Calculated properties

[r2SCAN meta-GGA] BeHgZn2S4 (space group R3m): unit cell volume (hexagonal axes, Z = 3) = 472.3 Å³
[DFT (PBE)] ZrSiC2 (space group P63mc): unit cell volume (8 atoms) = 107.5 Å³, volume per atom = 13.44 Å³